DFT results

formula, symmetry, case, functional, remark, result
SrCa3Si2 (strontium calcium silicide), Pmc21, -, r2SCAN, -, mean Bader charge (Sr) 1.29 e; mean Bader charge (Ca) 1.31 e; mean Bader charge (Si) -2.61 e
Ag3HgCl6 (silver mercury chloride), P21/c, -, r2SCAN+rVV10, -, states at the Fermi level per eV per atom of its element (Ag 4d) 0.75; states at the Fermi level per eV per atom of its element (Hg 5d) 0.051; states at the Fermi level per eV per atom of its element (Cl 3p) 0.51
Ti-Pd-Pt compound TiPd6Pt, P4/mmm, -, r2SCAN, "metallic, and in good metals electrons carry most of the heat", bulk over shear modulus 3.10; longitudinal sound speed 4.84 km/s; transverse sound speed 2.30 km/s; mean sound speed 2.58 km/s; Debye temperature 313 K; minimum lattice thermal conductivity 0.87 W/(m K)
BaLa2BeO5 (barium lanthanum beryllium oxide), P21/c, -, r2SCAN, -, quadrupole coupling size (Be) 0.212 MHz; highest NQR line (Be) 0.119 MHz
Ni-Ag-Sn compound NiAgSn2, P21/m, -, HSE06, -, volume 19.2 Å³ per atom
SrCrTi(PO4)3, R3c, -, r2SCAN+U, -, quadrupole coupling size (Cr) 0.984 MHz; highest NQR line (Cr) 0.492 MHz; field gradient Vzz (Ti) -0.41 ×10²¹ V/m²; field gradient's asymmetry (Ti) 0.00; quadrupole coupling size (Ti) 2.42 MHz; highest NQR line (Ti) 0.520 MHz
Al2SeS2, I41md, -, r2SCAN+rVV10 and r2SCAN, -, electron Frohlich coupling 0.851; electron polaron binding 39 meV; electron polaron mass 0.44 m_e; hole Frohlich coupling 2.09; hole polaron binding 97 meV; hole polaron mass 3.4 m_e
Ba3Pt8In, R3m, -, r2SCAN, -, reflectance (450 nm) 50 %; reflectance (550 nm) 55 %; reflectance (633 nm) 56 %; reflectance (650 nm) 55 %
Ni3Nb7O20, P-1, -, r2SCAN, -, density 5.56 g/cm³; energy above competing phases 59 meV/atom; cohesive energy 6.39 eV/atom; states at Fermi level 0.19 per eV per atom
Sr4MnCuO6 (strontium manganese copper oxide), C2/m, -, CHGNet 0.3.0 (machine-learned potential), -, bulk modulus 91 GPa
MgIrP (magnesium iridium phosphide), P31m, "neutral O_i defect, simulation box of 27 atoms", PBEsol, -, density of states within about 0.4 eV of the Fermi level 0.266 states/eV per atom
Rb2MnSnI6 (rubidium manganese tin iodide), R-3, -, r2SCAN+U+rVV10, -, volume 41.2 Å³ per atom
Au-Ag compound AuAg2, C2/m, (001)-plane biaxial strain: -2.25%, OFR2, -, "density of states within about 0.2 eV of the Fermi level 0.255 states/eV per atom; energy relative to the unstrained cell 9.086 meV/atom; mean in-plane stress, positive in tension -4.012 GPa"
Ca4PdO6, R-3c, -, HSE06, -, lattice thermal conductivity along a at 300 K by the Boltzmann equation in HSE06 3.17 W/(m K); lattice thermal conductivity along b at 300 K by the Boltzmann equation in HSE06 3.17 W/(m K); lattice thermal conductivity along c at 300 K by the Boltzmann equation in HSE06 5.02 W/(m K); free path beyond which half of the heat is carried at 300 K by the Boltzmann equation in HSE06 11.9 nm; mean lattice thermal conductivity with one isotope of each element at 300 K by the Boltzmann equation in HSE06 3.81 W/(m K); share of the heat-carrying phonons' scattering that is by four-phonon collisions at 300 K by the Boltzmann equation in HSE06 9.7 %
LaSbS3, P21/c, -, "a photodiode's simulation (drift-diffusion, with HSE06's gap and AMSET on r2SCAN's bands)", -, photodiode bandwidth 0.89 GHz; bandwidth-efficiency product 0.89 GHz; saturation current density 69.8 A/cm²; quantum efficiency at 355 nm 100 %
TlSnF3 (thallium tin fluoride), R-3, -, r2SCAN+rVV10, -, formation energy -2.24 eV per atom
amorphous Zr-La-Hf-Ti-O (cation ratio Zr:La:Hf:Ti = 53:23:12:12), -, -, r2SCAN+rVV10, a learned potential made the glass; this method failed its lab check; its conductivities tend to be low, Allen-Feldman thermal conductivity at 300 K 0.893 W/(m K); thermal diffusivity at 300 K 0.371 mm²/s
Ni-Au-Cu-In compound Ni2AuCuIn2, P-6m2, -, HSE06, -, density of states within about 0.2 eV of the Fermi level 0.373 states/eV per atom
NiKPS4, P42/mnm, -, r2SCAN + SOC, -, r2SCAN gap with the coupling 1.19 eV
C12H13O9Rb, P-1, -, HSE06, -, calculated band gap 5.52 eV
La3Ni4Si4 (lanthanum nickel silicide), Immm, -, r2SCAN, -, highest phonon energy 43 meV
La-Zn-Al compound LaZn2Al, Amm2, -, r2SCAN, -, states at the Fermi level 0.30 per eV per atom
Au-Cu-Al compound AuCuAl, Ama2, -, PBEsol, -, lowest optical phonon at the zone centre (negative if imaginary) 59.53 cm⁻¹; electron-phonon coupling constant λ 0.314; electrons' mean free path at 300 K 14.44 nm
Ti-Cu-Ag compound Ti8Cu3Ag, P4/mmm, -, r2SCAN, -, permittivity at 633 nm (ε1) -1.6; permittivity at 633 nm (ε2) 30
Ca-Au-Zn compound Ca2AuZn2, Immm, -, r2SCAN+SOC, -, volume 22.2 Å³ per atom
Sr-Sc-Zn compound SrScZn4, P6/mmm, -, r2SCAN, -, absorption of a small sphere in water (400 to 700 nm) 21 μm²/μm³; absorption of a small sphere in water (700 to 1350 nm) 4.7 μm²/μm³
LiGaCr4Se8 (lithium gallium chromium selenide), F-43m, -, r2SCAN, -, magnetic moment 0.86 μB per atom
pentatantalum trisilicide (Ta5Si3), Fmmm, "Cu_Si defect (10-fold site), on 1 of 12 sublattice sites", HSE06, -, density of states within about 0.4 eV of the Fermi level 0.228 states/eV per atom
MgYSc2Zn4, R-3m, "(10-10) surface, 6.8 Å film", HSE06, -, density of states within about 0.2 eV of the Fermi level 0.585 states/eV per atom
lithium calcium germanate (Li2CaGeO4), I-42m, (001) surface plane, "G0W0 from r2SCAN, with the vacuum from r2SCAN", -, surface ionisation energy by G0W0 7.01 eV; surface electron affinity by G0W0 -0.32 eV
KTlCo2Cl6 (potassium thallium cobalt chloride), C2/c, -, r2SCAN+U+rVV10, -, field gradient Vzz (K) -0.69 ×10²¹ V/m²; field gradient's asymmetry (K) 0.25; quadrupole coupling size (K) 1.00 MHz; highest NQR line (K) 0.505 MHz; field gradient Vzz (Tl) -7.16 ×10²¹ V/m²; field gradient's asymmetry (Tl) 0.98
Li2AgSnF8 (lithium silver tin fluoride), Cmmm, -, r2SCAN, -, energy above hull 53 meV/atom; cohesive energy 3.88 eV/atom; density 4.44 g/cm³; formation energy with spin-orbit coupling -2.520 eV/atom